Calculated properties

hexagonal Hf2N2Se [P63/mmc] was studied in DFT-r2SCAN, where its lowest ω_opt(Γ) (< 0 if imaginary) equals 51.48 cm⁻¹, its lattice thermal conductivity at 300 K, averaged over x, y and z equals 17.12 W/mK, its κ_L perpendicular to c at 300 K equals 21.15 W/mK, its lattice thermal conductivity κ_L along c at 300 K equals 9.071 W/mK and its Tr(κ_L)/3 at 300 K with zero isotopic mass variance equals 18.85 W/mK. NbSi on amorphous HfSiO4 was studied in DFT-r2SCAN (remark: a learned potential made the glass; this method failed a lab check: effective work function on HfO₂), where its effective work function of the metal on the dielectric equals 4.242 eV. MgCoAl4 [Pmma] was studied in DFT-r2SCAN, where its electric field gradient V_zz at Mg equals -1.53 ×10²¹ V/m², its Mg-site field-gradient asymmetry parameter equals 0.61, its Mg quadrupolar coupling constant C_Q (absolute value) equals 7.34 MHz, its highest nuclear quadrupole resonance frequency of magnesium equals 2.07 MHz, its electric field gradient V_zz at Co equals 1.95 ×10²¹ V/m² and its Co-site field-gradient asymmetry parameter equals 0.93. orthorhombic cobalt platinum oxide (CoPt3O6) [Cmmm] (under 8 GPa pressure) was studied in r2SCANh (remark: not the ground state), where its maximum site-projected spin moment equals 2.706 μ_B. monoclinic Pr3GeO9P [P21/c] was studied in DFT-r2SCAN, where its elastic stiffness constant C44 equals 48.4 GPa, its elastic stiffness constant C55 equals 37.3 GPa, its elastic stiffness constant C66 equals 58.3 GPa, its elastic stiffness constant C15 equals -12.0 GPa, its elastic stiffness constant C25 equals -9.5 GPa and its elastic stiffness constant C35 equals -28.8 GPa. hexagonal KBC [P63/mmc] was studied in DFT-PBEsol, where its ΔE_f equals 0.2 eV/atom. Within DFT-r2SCAN, orthorhombic Ca5Rh intermetallic [Pnma] is found to have a mean atoms-in-molecules (AIM) charge on Ca of 0.73 e and a mean atoms-in-molecules (AIM) charge on Rh of -3.67 e. The (210) surface of rutile GeO2 [P42/mnm] (ending in O over O, Ge and O, from the bulk band edges) was studied in DFT-HSE06, where its surface IP equals 9.7 eV. tetragonal copper indium gallium telluride (CuInGa4Te8) [P-42m] was studied in r2SCAN+rVV10, where its in-plane electron effective mass m*_ab equals 0.23 m_0 and its electron effective mass along the c axis equals 0.25 m_0. Within r2SCAN + SOC, Se2S [C2] is found to have an undoped Seebeck coefficient α at 900 K (scattering rate ∝ DOS) of -237 uV/K. rhombohedral Au2CuZn4 intermetallic [R-3m] was studied in DFT-r2SCAN, where its atomic volume equals 16 Å^3/atom. η-carbide-type Cu2Ti4O was studied in DFT-r2SCAN, where its L* (CIELAB colour) equals 77, its CIELAB a* equals 0.00, its CIELAB yellow-blue coordinate b* equals -2 and its chroma in the CIE L*a*b* colour space equals 2.